First-principles data

TlBeScS3 (space group Cmcm) | r2SCAN | mean atoms-in-molecules (AIM) basin volume for Tl 29.6 Å^3 | mean atoms-in-molecules (AIM) basin volume for Be 2.1 Å^3 | mean atoms-in-molecules (AIM) basin volume for Sc 9.9 Å^3 | mean atoms-in-molecules (AIM) basin volume for S 29.4 Å^3
Ti2CSb (space group R-3m) | r2SCAN | mean atoms-in-molecules (AIM) basin volume for Ti 9.8 Å^3 | mean atoms-in-molecules (AIM) basin volume for C 14.3 Å^3 | mean atoms-in-molecules (AIM) basin volume for Sb 26.8 Å^3
CaCo2Ga (space group P63/mmc) | r2SCAN | mean atoms-in-molecules (AIM) basin volume for Ca 15.8 Å^3 | mean atoms-in-molecules (AIM) basin volume for Co 19.1 Å^3 | mean atoms-in-molecules (AIM) basin volume for Ga 21.3 Å^3
Ta6Rh5Ir (space group Immm) | r2SCAN | mean atoms-in-molecules (AIM) basin volume for Ta 13.6 Å^3 | mean atoms-in-molecules (AIM) basin volume for Rh 17.3 Å^3 | mean atoms-in-molecules (AIM) basin volume for Ir 19.6 Å^3
CaAg(CO3)2 (space group C2/c) | r2SCAN | mean atoms-in-molecules (AIM) basin volume for Ag 16.8 Å^3 | mean atoms-in-molecules (AIM) basin volume for Ca 12.1 Å^3 | mean atoms-in-molecules (AIM) basin volume for C 3.2 Å^3 | mean atoms-in-molecules (AIM) basin volume for O 14.6 Å^3
Mn5S8 (space group C2/m) | r2SCAN | mean atoms-in-molecules (AIM) basin volume for Mn 9.6 Å^3 | mean atoms-in-molecules (AIM) basin volume for S 23.7 Å^3
NiAlAs (space group F-43m) | r2SCAN | mean atoms-in-molecules (AIM) basin volume for Ni 16.8 Å^3 | mean atoms-in-molecules (AIM) basin volume for Al 6.3 Å^3 | mean atoms-in-molecules (AIM) basin volume for As 21.2 Å^3
Sr2NH (space group Fd-3m) | r2SCAN | mean atoms-in-molecules (AIM) basin volume for Sr 20.1 Å^3 | mean atoms-in-molecules (AIM) basin volume for N 21.7 Å^3 | mean atoms-in-molecules (AIM) basin volume for H 16.8 Å^3